Simulation summary

crystal & symmetry & case & method & Poisson's ratio (Hill average) & longitudinal speed of sound in a polycrystal [km/s] & transverse speed of sound in a polycrystal [km/s] & elastic Debye temperature [K] & observed \\
\hline
CaB6 & Pm-3m & on the lattice of BaB6 & r²SCAN & 0.206 & 9.806 & 5.963 & 879.2 & unstrained CaB6 (Pm-3m): Debye temperature 1085 K \\